First-principles data

With r²SCAN, we obtain for RbAuS (No. 63) a unit cell volume of 363.3 Å³ and a number of atoms in the cell of 12.
Calculations on Ga3Al3N2As4 (No. 156) with GGA-PBEsol yield a cell volume of 221.8 Å³ and a number of formula units Z of 1.